Computed values

La2CoAg3Si4 (C222); mBEEF (remark: not the ground state; doubtful: it includes the strain energy of another functional's geometry); energy of mixing from LaAg2Si2 and LaCo2Si2 in the I4/mmm structure: 23.75 meV/atom